monoclinic KLaMgO6Te (Pc, #7) by r²SCAN -> magnetic moment per formula unit 0.00 μB
monoclinic O8RbV3 (P21/m, #11) by r²SCAN -> magnetic moment per formula unit 0.00 μB
cubic manganese telluride (MnTe) (F-43m, #216) by WC (remark: other calculations of this phase find no net moment) -> magnetic moment per formula unit 4.84 μB
orthorhombic AlCoPtTi (Pmmm, #47) by LAK (remark: another spin order may be lower) -> magnetic moment per formula unit 1.29 μB
tetragonal Hg8PdV3 (P4/mmm, #123) by optB86b-vdW (remark: another spin order may be lower) -> magnetic moment per formula unit 9.33 μB
orthorhombic vanadium oxydibromide (VOBr2) (Imm2, #44) by r²SCAN+U (remark: the magnetic order is undecided) -> magnetic moment per formula unit 1.0 μB
trigonal CoCu2Ni3 (P3m1, #156) by HSE (remark: doubtful: the cells may be in different spin or electronic states, so their differences needn't come from the stated change; another spin order may be lower) -> magnetic moment per formula unit 4.72 μB
triclinic lithium tetrafluoronickelate(II) (Li2NiF4) (P1, #1) by r²SCAN -> magnetic moment per formula unit 1.20 μB
trigonal CuTe2Y (P3m1, #156) by HSE06+D3 -> magnetic moment per formula unit 0.00 μB
CaIr2P2 (P3221) by r²SCAN -> magnetic moment per formula unit 0.00 μB
rhombohedral AlCo4Fe2In (R-3m, #166) by GGA-PBE (remark: another spin order may be lower) -> magnetic moment per formula unit 10.07 μB
monoclinic Cr2Mo2V3 (C2/m, #12) by r²SCAN -> magnetic moment per formula unit 0.00 μB